We ran r²SCAN on Cu5Au5In2 in C2/m and found that its field gradient Vzz (In) is 3.84 ×10²¹ V/m², its field gradient's asymmetry (In) is 0.35, its quadrupole coupling size (In) is 71.7 MHz and its highest NQR line (In) is 11.8 MHz.
When Rb2Mg3SnAs4 in Cm, No. 8 is calculated with r2SCAN+rVV10, the field gradient Vzz (Sn) is -8.02 ×10²¹ V/m² and the field gradient's asymmetry (Sn) is 0.94.
We ran r²SCAN on Fr3Ca2H7 in I4/mmm, No. 139 and found that its field gradient Vzz (Ca) is -0.62 ×10²¹ V/m², its field gradient's asymmetry (Ca) is 0.00, its quadrupole coupling size (Ca) is 0.613 MHz and its highest NQR line (Ca) is 0.131 MHz.
When BaNiGe3 in I4mm, No. 107 is calculated with r²SCAN, the field gradient Vzz (Ba) is 2.09 ×10²¹ V/m², the field gradient's asymmetry (Ba) is 0.00, the quadrupole coupling size (Ba) is 11.9 MHz, the highest NQR line (Ba) is 5.95 MHz, the field gradient Vzz (Ni) is -2.00 ×10²¹ V/m² and the field gradient's asymmetry (Ni) is 0.00.